DFT results

crystal  symmetry  functional  real part of the dielectric function at 633 nm  imaginary part of the dielectric function at 633 nm
La2Pd4Al3Ge  P-4m2, no. 115  r²SCAN  -7.5  14